Computed values

[PBEsol] CuY2Ca (P4/mmm, No. 123): bulk modulus K = 41 GPa
[r2SCAN with spin–orbit coupling] RbCdCO3F (P-6c2, No. 188), hole-type charge carriers (remark: The holes are so heavy that they may hop rather than move in bands, which the calculation assumes): Seebeck coefficient at 600 K and a carrier concentration of 1e+18 cm⁻³ = 884 uV/K, Seebeck coefficient at 600 K and a carrier concentration of 1e+19 cm⁻³ = 685 uV/K, Seebeck coefficient at 600 K and a carrier concentration of 1e+20 cm⁻³ = 486 uV/K, Seebeck coefficient at 600 K and a carrier concentration of 1e+21 cm⁻³ = 286 uV/K
[PBEsol with spin–orbit coupling] NiLa2Sb4 (P-4m2, No. 115): superconducting gap Δ = 0.026 meV, London penetration depth λ_L = 70 nm, ξ = 2700 nm, γ (with electron-phonon mass enhancement) = 12 mJ/(K² mol of formula units), total DOS at the Fermi level (both spins) = 0.54 per eV per atom, free-carrier plasma frequency = 3.3 eV
[r2SCAN with HSE06 band edges] IrSb2 (P21/c, No. 14), Sb-site Sn, 4e site, x = 0.35, y = 0.13, z = 0.62, in the growth limit that most favours the defect: formation energy (charge 0, Fermi level at VBM) = 0.50 eV, formation energy (charge -1, Fermi level at VBM) = 0.51 eV
[r²SCAN] Ni3Ca2Si5 (Ibam, No. 72): width of the hyperbolic region = 0.00 eV, average imaginary part of the interband relative permittivity (800–2500 nm) = 35
[a dielectric-dependent hybrid with spin–orbit coupling] Y0.5Bi0.5ScO3/PbSnO3 on PbSnO3(001) (remark: this method failed a lab check: barrier for electrons): conduction-band offset (PbSnO3 minus Y0.5Bi0.5ScO3) = -1.17 eV
[r²SCAN] Al2Zn2Cu7 (Imm2, No. 44): plasma frequency ω_p = 6.48 eV, square root of the mean-square Fermi velocity = 9.09 ×10⁵ m/s, ρλ = 11.2 ×10⁻¹⁶ Ω m², smallest principal plasma frequency = 5.25 eV, Drude plasma energy (maximum over directions) = 7.50 eV, best-axis ρλ = 8.74 ×10⁻¹⁶ Ω m²
[r2SCAN+rVV10] Bi4SnSr2 (I4/mmm, No. 139): worst-axis ρ_0λ = 26.3 ×10⁻¹⁶ Ω m²